Sr2Rh4PtB4 [Fmmm] | r²SCAN | plasma frequency 2.33 eV | rms Fermi velocity 5.69 ×10⁵ m/s | resistivity times mean free path 54.1 ×10⁻¹⁶ Ω m² | lowest plasma frequency 1.77 eV | highest plasma frequency 2.61 eV | resistivity times mean free path along best axis 43.5 ×10⁻¹⁶ Ω m²
Fe5AgPt3Ni [Pmm2, No. 25] | HSE | density of states within about 0.4 eV of the Fermi level 0.397 states/eV per atom | spin polarisation near the Fermi level -52.83 % | largest spin moment on one atom 3.408 μB
Pt2AlSn4 [R-3m, No. 166] | r²SCAN | calculated band gap with spin-orbit coupling 0.00 eV
La5Ni2Al [Fmmm, No. 69], substitutional Cu impurity at the Ni site, site fraction 1/8 | HSE | substitution energy 0.09 eV
Ca4Pd3Sb8 [P-4m2, No. 115] | r²SCAN+rVV10 | volume 25.6 Å³/atom
HgGaPaO5 [C2/c] | r²SCAN | mean Bader basin volume (Hg) 23.8 Å³ | mean Bader basin volume (Ga) 9.5 Å³ | mean Bader basin volume (Pa) 16.0 Å³ | mean Bader basin volume (O) 17.1 Å³
Zr4NiIr [I422, No. 97] | r²SCAN | permittivity at 633 nm (ε1) -4.0 | permittivity at 633 nm (ε2) 24
GaMo4Se4S4 [F-43m] | HSE | calculated band gap 0.99 eV
CsSnF3 (cesium tin fluoride) [Pnma, No. 62] | r²SCAN | isochoric specific heat at 298 K 0.373 J/(g K)
GeSe2 (germanium diselenide) [Fdd2, No. 43], (100) plane strained biaxially by -1.2% | r²SCAN | volume 29.9 Å³/atom
Ga3AlAs3Sb [Amm2, No. 38] | AK13 | hole mass (harmonic mean over directions) 0.182 m_e
Mg4CuZn [I422, No. 97] | GGA-PBEsol (remark: doubtful) | density of states within about 0.2 eV of the Fermi level 0.302 states/eV per atom
Zr3CoNiPtAl3 [P-6, No. 174] | r²SCAN | states at Fermi level with spin-orbit coupling 0.44 per eV per atom | cohesive energy with spin-orbit coupling 5.45 eV/atom
La2ZnBi4 [P-4m2, No. 115] | r²SCAN+rVV10 | elastic constant (C11) 103 GPa | elastic constant (C12) 48.7 GPa | elastic constant (C13) 38.6 GPa | elastic constant (C33) 67.3 GPa | elastic constant (C44) 32.4 GPa | elastic constant (C66) 50.3 GPa
Mg2Zn8Se2Te3S5 [Pm, No. 6] | GGA-PBEsol | hole mass (harmonic mean over directions) 0.299 m_e | energy of mixing from MgZn4SeTe4 and MgZn4SeS4 in the R3m structure 5.503 meV/atom
CsNO3 (cesium nitrate) [P31, No. 144] | HSE | calculated band gap 5.49 eV
CaLaGa3S7 [Cmm2], (221) surface | r²SCAN+rVV10 | surface energy 0.67 J/m2
Ta3Ni4Si2 [Cmcm, No. 63] | r²SCAN | volume 12.8 Å³/atom
SrLuCuS3 [Cmcm, No. 63], Cu-on-Lu antisite, optimal growth conditions for forming the defect | r²SCAN with HSE06 band edges (remark: further charges may be stable) | formation energy with Fermi level at valence band top (charge -1) 2.17 eV | formation energy with Fermi level at valence band top (charge -2) 3.16 eV
KVHBP2O9 [P-1, No. 2] | r²SCAN+U shifted to the HSE06 gap | refractive index at long wavelengths 1.63 | electronic permittivity 2.67 | refractive index at 589 nm 1.65 | birefringence at long wavelengths 0.054 | birefringence at 589 nm 0.064 | Abbe number 45
Ba2Rh6SnAs [R-3, No. 148] | r²SCAN | reflectance (450 nm) 54 % | reflectance (550 nm) 54 % | reflectance (633 nm) 57 % | reflectance (650 nm) 58 %
Hf4CoSe8 [C2/m, No. 12] | PBEsol+DMFT | largest lasting moment of a d shell in the paramagnet 1.805 μB | largest instantaneous moment of a d shell 1.924 μB
CsOsRhP2 [I-4m2] | r²SCAN | field gradient Vzz (P) -3.99 ×10²¹ V/m² | field gradient's asymmetry (P) 0.74
Ba2Pt6ZnGe [C2/m] | r²SCAN (remark: metallic, and in good metals electrons carry most of the heat) | bulk over shear modulus 2.80 | longitudinal sound speed 3.48 km/s | transverse sound speed 1.71 km/s | mean sound speed 1.92 km/s | Debye temperature 204 K | minimum lattice thermal conductivity 0.49 W/(m K)